Computed values

r²SCAN gives the 121Sb nuclear gamma resonance (NGR) spectrum of Zr$_6$Sb$_2$P in P-62m, hexagonal a Sb isomer shift δ (vs. InSb) of 2.26 mm/s, an antimony nuclear quadrupole coupling e²Qq of -0.69 mm/s, a principal component of the electric field gradient at the antimony site of 1.58 ×10²¹ V/m² and an EFG asymmetry (Sb) of 0.00.